Q: What does r²SCAN give for tetragonal Er2CoGa8 (P4/mmm, #123)?
A: The unit cell volume (11 atoms) is 190.5 Å³.

Q: What does AM05 give for ZnBeTe<sub>2</sub> (P3m1)?
A: The unit-cell volume (Z = 1) is 100.7 Å³.

Q: What does HSEsol+SOC give for Ga<sub>2</sub>Hf (Cmcm)?
A: The cell volume (Z = 4) is 209.1 Å³.

Task: estimate the GGA-PBEsol result for Rh4As4SO3 (Cm).
Answer: cell volume (Z = 2) 342.8 Å³ and volume per atom 14.28 Å³

Task: estimate the GGA-PBEsol result for FeNi<sub>2</sub> (P2/m).
Answer: cell volume V 63.99 Å³ and number of atoms in the cell 6

Task: estimate the LDA result for Zn<sub>7</sub>MgSi<sub>4</sub> (P-43m).
Answer: unit cell volume 196.2 Å³ and number of atoms in the cell 12

Task: estimate the r²SCAN result for Ir<sub>2</sub>GdP (P6<sub>2</sub>22).
Answer: cell volume V 216.1 Å³ and number of atoms in the cell 12

Q: What does GGA-PBEsol give for KBa2O6Br (Fm-3m)?
A: The unit cell volume (40 atoms) is 592.1 Å³.

Task: estimate the r²SCAN result for Sn<sub>3</sub>RuCo<sub>2</sub>Hf<sub>3</sub> (P-62m).
Answer: cell volume (9 atoms) 160.3 Å³

Q: What does LDA give for AlRh<sub>4</sub>Ti<sub>5</sub> (P4/mmm)?
A: The unit cell volume is 143.2 Å³ and the number of atoms in the cell is 10.

Task: estimate the PET-OMat-S (machine-learned potential) result for HAuO<sub>2</sub> (Pa-3).
Answer: cell volume (Z = 4) 155.5 Å³

Q: What does GGA-PBEsol give for HgZn<sub>2</sub>S<sub>3</sub> (Cmc2<sub>1</sub>)?
A: The cell volume is 504.2 Å³ and the number of atoms in the cell is 24.

Q: What does r²SCAN give for AlGa<sub>2</sub>In<sub>2</sub>Sb<sub>5</sub> (C2)?
A: The unit cell volume is 629.0 Å³ and the number of formula units Z is 2.

Q: What does MS2 give for AlSc<sub>2</sub>N<sub>3</sub> (Immm)?
A: The unit cell volume (Z = 2) is 125.7 Å³ and the volume per atom is 10.48 Å³.

Q: What does PET-OMat-S (machine-learned potential) give for WN (F-43m)?
A: The conventional cell volume is 101.1 Å³ and the number of formula units Z is 4.

Task: estimate the GGA-PBE result for In (I4/mmm).
Answer: cell volume 55.94 Å³ and number of atoms in the cell 2

Task: estimate the GGA-PBEsol result for Mg4Cd2TeSe5 (P1).
Answer: unit cell volume (12 atoms) 333.9 Å³

Task: estimate the HSE06+D3 result for SrSb<sub>2</sub>F<sub>12</sub> (P-4m2).
Answer: cell volume 254.2 Å³ and number of formula units Z 1

Q: What does GGA-PBEsol give for PtCuW<sub>2</sub> (Pmm2)?
A: The conventional cell volume (4 atoms) is 57.70 Å³.

Q: What does r²SCAN give for GaSc<sub>4</sub>YN<sub>6</sub> (Cm)?
A: The conventional cell volume (24 atoms) is 282.5 Å³.

Task: estimate the GGA-PBE result for RhCo3 (P-6m2).
Answer: volume of the unit cell 47.67 Å³ and number of atoms in the cell 4

Task: estimate the LDA result for BiSbBr6 (C2).
Answer: unit cell volume (Z = 2) 508.1 Å³

Q: What does BEEF-vdW give for AlVNb (Imma)?
A: The volume of the unit cell is 188.6 Å³ and the number of atoms in the cell is 12.

Q: What does r²SCAN give for PtV<sub>8</sub> (I4/mmm)?
A: The cell volume V is 240.8 Å³, the number of formula units Z is 2 and the volume per atom is 13.38 Å³.